First-principles data

Q: What does PBEsol+DMFT give for monoclinic Ag2Al5Cu2Ni (space group Cm)?
A: The electronic specific heat coefficient is 5.74 mJ/(mol K²).